PET-OMat-S (machine-learned potential) predicts that Ni2AgSn2 [#156] has a unit cell volume of 86.88 Å³ and a number of atoms in the cell of 5. r2SCAN+rVV10 gives Sc2CSe [#166] a volume of the unit cell (hexagonal axes, 12 atoms) of 194.4 Å³ and a volume per atom of 16.20 Å³. r2SCAN+rVV10 predicts that NbOICl2 [#5] has a volume of the conventional unit cell of 520.4 Å³ and a number of formula units Z of 4. r2SCAN+rVV10 predicts that TlO(OH) [#14] has a unit cell volume (Z = 4) of 177.8 Å³. MACE-MPA-0 (machine-learned potential) gives Ti2Cu7 [#12] a volume of the conventional unit cell (Z = 2) of 237.3 Å³. DFT-r2SCAN predicts that BaZnCl2F2 [#36] has a cell volume (24 atoms) of 478.1 Å³. PET-MAD-S 1.6 (machine-learned potential) gives La2AlTe [Cmcm] a unit cell volume of 511.3 Å³, a number of formula units Z of 4 and a volume per atom of 31.96 Å³. DFT-PBEsol gives Mg2Ge2Sb3As [#5] a unit-cell volume (16 atoms) of 470.1 Å³. DFT-HSE06 gives lithium iron(III) oxide [#186] a volume of the unit cell (Z = 2) of 78.56 Å³. DFT-r2SCAN predicts that V2Ag5Au3 [Amm2] has a cell volume of 341.0 Å³ and a number of atoms in the cell of 20. r2SCAN+D3(BJ) gives MgO4 [#10] a unit cell volume of 58.24 Å³ and a number of atoms in the cell of 5. PET-OMAD-S (machine-learned potential) gives BaRh2Sn [#194] a conventional cell volume (Z = 2) of 193.8 Å³. PBE+D3(BJ) predicts that strontium peroxide [#139] has a unit cell volume (Z = 2) of 84.16 Å³ and a volume per atom of 14.03 Å³. DFT-PBEsol gives Cu7Sn [#225] a unit cell volume (Z = 4) of 406.4 Å³ and a volume per atom of 12.70 Å³. DFT (LDA) gives LaAuAl6 [#123] a cell volume of 154.9 Å³ and a number of formula units Z of 1. DFT-r2SCAN predicts that MgZn3STe3 [Amm2] has a conventional cell volume of 437.9 Å³ and a number of formula units Z of 2.